formula & symmetry & functional & remark & result & measured \\
\hline
NaLiUBr6 & P-31c & r²SCAN+U & - & computed lowest direct bandgap 1.79 eV; computed E$_g$ (with SOC) 1.44 eV & - \\
S$_5$Y$_2$Zr & Cmcm & HSE06 & - & computed lowest direct bandgap 2.63 eV; computed E$_g$ (with SOC) 2.56 eV & - \\
CdMg$_3$S$_4$ & P-43m & HSE06 & - & computed lowest direct bandgap 3.77 eV; computed E$_g$ (with SOC) 3.74 eV & - \\
BrCsF$_8$H$_2$ & C2/m & HSE06 & - & computed lowest direct bandgap 5.04 eV; computed E$_g$ (with SOC) 4.87 eV & - \\
MoS$_4$W & Pmma & HSE06 & - & computed lowest direct bandgap 2.05 eV & Mo0.5W0.5S2 (alloy, P63/mmc): smallest direct gap = 1.86 eV (300 K, A exciton transition energy, exciton binding not added) \\
C$_{22}$H$_{12}$N$_6$NiS$_4$ & P-1 & HSE06 & - & computed lowest direct bandgap 0.44 eV & - \\
As$_4$Ga$_4$HgSe & Imm2 & HSE06 & - & computed lowest direct bandgap 1.04 eV & - \\
In8As6Te3 & Cm & HSE06 & - & computed lowest direct bandgap 0.62 eV; computed E$_g$ (with SOC) 0.48 eV & - \\
Cl$_6$Hg$_3$PaTe$_2$ & P2$_1$/c & r²SCAN+rVV10 & - & computed lowest direct bandgap 0.81 eV; computed E$_g$ (with SOC) 0.60 eV & - \\
Bi$_3$DyO$_{13}$PbSi$_3$ & P3 & HSE06 & 4f levels left out & computed lowest direct bandgap 5.00 eV & - \\
LaMn$_2$CmO$_6$ & Pmc2$_1$ & HSE06 & - & computed lowest direct bandgap 1.47 eV; computed E$_g$ (with SOC) 1.45 eV & - \\
C$_{16}$H$_{16}$BrNO$_4$ & Cc & HSE06 & - & computed lowest direct bandgap 3.96 eV; computed E$_g$ (with SOC) 3.91 eV & - \\